## Re3S5Se (P3m1)
r2SCAN+D3(BJ) results
unit cell volume (Z = 1): 167.1 Å³

## Ag2TeSe2S (P21/c)
HSEsol results
unit cell volume: 570.0 Å³
number of atoms in the cell: 24

## CPV3 (Cmcm)
DFT (r2SCAN) results
unit cell volume: 223.8 Å³
number of formula units Z: 4

## Al2LiPt (Fm-3m)
DFT-PBEsol results
unit cell volume (Z = 4): 220.0 Å³